r2SCAN+rVV10 gives Cs₂HgSiTe₄ in P-1 a volume of the conventional unit cell (Z = 4) of 1295 Å³.

r2SCAN+D4 predicts that brucite (magnesium dihydroxide) has a volume of the conventional unit cell (Z = 1) of 39.45 Å³.

r2SCAN predicts that Pd₇Pt₆Cu₁₉ in R-3m has a volume of the conventional unit cell (hexagonal axes) of 1262 Å³, a number of formula units Z of 3 and a volume per atom of 13.15 Å³.

r2SCAN predicts that LaNi2Si in P63/mmc has a volume of the conventional unit cell of 139.8 Å³ and a number of atoms in the cell of 8.